Computed values

Compound & Space group & Functional & Remark & Magnetic moment per formula unit [μB] \\
\hline
Au2ScRuO6 & P-1 & r2SCAN & - & 0.12 \\
CsTiSe2 & C2/c & B3LYP & other calculations of this phase find no net moment & 1.0 \\
MgHf2N3 & Pnma & r2SCAN & - & 0.00 \\
MoRh2Co & I4/mmm & r2SCAN & another spin order may be lower & 1.95 \\
Rb13O7 & Imm2 & r2SCAN & - & 1.0 \\
Cr3PtSeTe3 & P3m1 & revTPSS & another spin order may be lower & 9.88 \\
ScSi & P-62m & r2SCAN & - & 0.00 \\
In5Ge3 & P-3m1 & PBEsol & - & 0.00 \\
NaMgH3 & R-3c & r2SCAN & - & 0.00 \\
RbNaTlGaF6 & F-43m & r2SCAN & - & 0.00 \\
Pt5C2O2Cl10 & Cm & r²SCAN+D4 & - & 0.00 \\
MnCr2S4 & C2/m & r2SCAN & - & 0.00 \\
CdGeSeBr2 & Cmc21 & r²SCAN+rVV10 & - & 0.00 \\
Ni14CuGa & Amm2 & r2SCAN & - & 8.92 \\
AcAgO2 & P63/mmc & r2SCAN & - & 0.00 \\
Sr2RuNbO6 & P4/mmm & PW91 & - & 1.19 \\